Formula, Space group, Functional, Remark, Result
Sb2SeTe2, "R3m, No. 160", vdW-DF-cx, -, "conventional cell volume (hexagonal axes, Z = 3) 464.1 Å³"
monoclinic HfO2, -, BLYP, -, unit-cell volume (Z = 4) 145.7 Å³
LiZn2ScO4, "I-42m, No. 121", r2SCAN+D3(BJ), -, unit-cell volume (16 atoms) 188.2 Å³
Ni4GeSi, P4mm, DFT-LDA, -, cell volume V 67.87 Å³; number of atoms in the cell 6
ordered Cd0.25Zn0.75In0.5Al0.5AsS, "P1, No. 1", DFT (r2SCAN), -, volume of the conventional unit cell (16 atoms) 371.2 Å³; volume per atom 23.20 Å³
La3Ni2RuAl3, "P-62m, No. 189", DFT (r2SCAN), -, unit cell volume (Z = 1) 183.2 Å³
BaAu2SiS3Se, P1, SG4, -, volume of the unit cell (8 atoms) 192.7 Å³
Sc2Ge2Te5, "P-3m1, No. 164", rev-vdW-DF2, -, cell volume 256.8 Å³; number of formula units Z 1
Ca2LaTaO6, Pc, r2SCAN+rVV10, -, cell volume (20 atoms) 270.2 Å³
La4PdPtN4, Cmmm, vdW-DF3-opt2, -, cell volume 353.8 Å³; number of formula units Z 2; volume per atom 17.69 Å³
PdPtSe2, "R-3m, No. 166", hybrid DFT (HSE06), -, unit-cell volume (hexagonal axes) 261.2 Å³; number of atoms in the cell 12; volume per atom 21.77 Å³
PbIn2Se4, "Cccm, No. 66", r2SCAN+rVV10, -, unit cell volume (Z = 4) 796.0 Å³
spinel MgV2O4, -, PET-OMat-S (machine-learned potential), not the ground state, unit cell volume 631.1 Å³; number of formula units Z 8; volume per atom 11.27 Å³
Ca3Zn2As4, "C2/m, No. 12", DFT (PBEsol), -, cell volume V (18 atoms) 386.8 Å³
CrPt5, "P4/mmm, No. 123", TM, -, unit cell volume (6 atoms) 86.70 Å³
Y3Zr2N4, P-3m1, DFT (PBEsol), -, cell volume (Z = 1) 133.5 Å³; volume per atom 14.83 Å³